## Pd2KP2 [C2/m, monoclinic]
r2SCAN results
interband ε2 (3 eV): 6.6
interband ε2 (5 eV): 4.6

## AlAu2Cu6 [C2/m, monoclinic]
r2SCAN results
interband ε2 (3 eV): 8.1
interband ε2 (5 eV): 5.5

## Ta4CaS8 [P63/mmc, hexagonal]
r2SCAN results
interband ε2 (0.5 eV): 14
interband ε2 (0.75 eV): 2.9
interband ε2 (1 eV): 0.33
interband ε2 (1.25 eV): 0.06
interband ε2 (1.5 eV): 0.01
interband ε2 (2 eV): 1.7

## Rh3LuB2 [P6/mmm, hexagonal]
r2SCAN results
interband ε2 (3 eV): 13
interband ε2 (5 eV): 8.5

## AuPd4Mg3 [Pmmm, orthorhombic]
r2SCAN results
interband ε2 (0.5 eV): 79
interband ε2 (0.75 eV): 37
interband ε2 (1 eV): 24
interband ε2 (1.25 eV): 25
interband ε2 (1.5 eV): 20
interband ε2 (2 eV): 15

## Zn4MnHf [F-43m, cubic]
r2SCAN results
interband ε2 (0.5 eV): 99
interband ε2 (0.75 eV): 77
interband ε2 (1 eV): 50
interband ε2 (1.25 eV): 33
interband ε2 (1.5 eV): 28
interband ε2 (2 eV): 19

## GaFe [R-3m, rhombohedral]
r2SCAN results
interband ε2 (0.5 eV): 43
interband ε2 (0.75 eV): 44
interband ε2 (1 eV): 46
interband ε2 (1.25 eV): 46
interband ε2 (1.5 eV): 38
interband ε2 (2 eV): 25

## Cu3Y5 [P4/mmm, tetragonal]
r2SCAN results
interband ε2 (0.5 eV): 72
interband ε2 (0.75 eV): 47
interband ε2 (1 eV): 36
interband ε2 (1.25 eV): 25
interband ε2 (1.5 eV): 17
interband ε2 (2 eV): 11

## SnInPt [F-43m, cubic]
r2SCAN results
interband ε2 (3 eV): 16
interband ε2 (5 eV): 6.1

## In8PtSc2 [P4/mmm, tetragonal]
r2SCAN results
interband ε2 (3 eV): 16
interband ε2 (5 eV): 5.5

## PdNi3Ti3 [P63/m, hexagonal]
r2SCAN results
interband ε2 (3 eV): 21
interband ε2 (5 eV): 9.9

## La2Au4ZnSn [P-3m1]
r2SCAN results
interband ε2 (0.5 eV): 63
interband ε2 (0.75 eV): 46
interband ε2 (1 eV): 33
interband ε2 (1.25 eV): 18
interband ε2 (1.5 eV): 14
interband ε2 (2 eV): 14

## Ag4MgBa5 [P4/mmm, tetragonal]
r2SCAN results
interband ε2 (3 eV): 7.8
interband ε2 (5 eV): 3.9

## Pd2HoSi2 [I4/mmm, tetragonal]
r2SCAN results
interband ε2 (0.5 eV): 34
interband ε2 (0.75 eV): 35
interband ε2 (1 eV): 31
interband ε2 (1.25 eV): 20
interband ε2 (1.5 eV): 14
interband ε2 (2 eV): 11

## GaIn2 [I4/mcm, tetragonal]
r2SCAN results
interband ε2 (3 eV): 6.0
interband ε2 (5 eV): 1.1

## GdMnB4 [Pbam]
r2SCAN results
interband ε2 (0.5 eV): 30
interband ε2 (0.75 eV): 24
interband ε2 (1 eV): 22
interband ε2 (1.25 eV): 25
interband ε2 (1.5 eV): 20
interband ε2 (2 eV): 16

## Ni4Ca2AsP3 [P-4m2, tetragonal]
r2SCAN results
interband ε2 (0.5 eV): 57
interband ε2 (0.75 eV): 46
interband ε2 (1 eV): 32
interband ε2 (1.25 eV): 22
interband ε2 (1.5 eV): 15
interband ε2 (2 eV): 9.8

## GaCuLaGe2 [I-4m2, tetragonal]
r2SCAN results
interband ε2 (3 eV): 18
interband ε2 (5 eV): 9.9

## AgRhSrP [P4/nmm, tetragonal]
r2SCAN results
interband ε2 (3 eV): 6.2
interband ε2 (5 eV): 4.8

## Mo6WNb5 [Immm, orthorhombic]
r2SCAN results
interband ε2 (0.5 eV): 40
interband ε2 (0.75 eV): 34
interband ε2 (1 eV): 30
interband ε2 (1.25 eV): 31
interband ε2 (1.5 eV): 32
interband ε2 (2 eV): 20

## Cu3BaS3 [Pm-3n, cubic]
r2SCAN results
interband ε2 (0.5 eV): 22
interband ε2 (0.75 eV): 15
interband ε2 (1 eV): 4.2
interband ε2 (1.25 eV): 2.2
interband ε2 (1.5 eV): 0.98
interband ε2 (2 eV): 0.33

## AgPd6Nb [P4/mmm, tetragonal]
r2SCAN results
interband ε2 (0.5 eV): 21
interband ε2 (0.75 eV): 21
interband ε2 (1 eV): 26
interband ε2 (1.25 eV): 29
interband ε2 (1.5 eV): 39
interband ε2 (2 eV): 40

## FeNi2ZnC [P4/mmm]
r2SCAN results
interband ε2 (0.5 eV): 43
interband ε2 (0.75 eV): 38
interband ε2 (1 eV): 26
interband ε2 (1.25 eV): 34
interband ε2 (1.5 eV): 33
interband ε2 (2 eV): 16

## Au8Mg2Sb [C2/m, monoclinic]
r2SCAN results
interband ε2 (3 eV): 8.1
interband ε2 (5 eV): 4.8

## InZnAg [P3m1, trigonal]
r2SCAN results
interband ε2 (0.5 eV): 102
interband ε2 (0.75 eV): 68
interband ε2 (1 eV): 36
interband ε2 (1.25 eV): 17
interband ε2 (1.5 eV): 9.8
interband ε2 (2 eV): 16

## PtRh2Ge4 [C2/m, monoclinic]
r2SCAN results
interband ε2 (3 eV): 14
interband ε2 (5 eV): 13

## AuNi2Fe [Pmmm, orthorhombic]
r2SCAN results
interband ε2 (0.5 eV): 46
interband ε2 (0.75 eV): 33
interband ε2 (1 eV): 37
interband ε2 (1.25 eV): 33
interband ε2 (1.5 eV): 31
interband ε2 (2 eV): 24

## Pd5NiSc6 [Immm, orthorhombic]
r2SCAN results
interband ε2 (3 eV): 5.2
interband ε2 (5 eV): 14

## Ni2HfYAs2 [P63/mmc, hexagonal]
r2SCAN results
interband ε2 (3 eV): 12
interband ε2 (5 eV): 11

## MoZrHf [I4mm, tetragonal]
r2SCAN results
interband ε2 (3 eV): 20
interband ε2 (5 eV): 11

## ScRu5Al4 [P4/mmm]
r2SCAN results
interband ε2 (0.5 eV): 58
interband ε2 (0.75 eV): 27
interband ε2 (1 eV): 14
interband ε2 (1.25 eV): 7.2
interband ε2 (1.5 eV): 5.5
interband ε2 (2 eV): 4.5

## Fe2Co [Cmcm]
r2SCAN results
interband ε2 (3 eV): 18
interband ε2 (5 eV): 5.1